Within the RPA on formation and cohesion (on r²SCAN's orbitals), monoclinic Zr2TaTe6 (space group #12) (remark: from hcp Zr) is found to have an ACFDT-RPA formation energy of -0.77 eV/atom.

Within the RPA on formation and cohesion (on r²SCAN's orbitals), elpasolite Rb2KGaF6 (space group #225) is found to have an ACFDT-RPA formation energy of -3.03 eV/atom.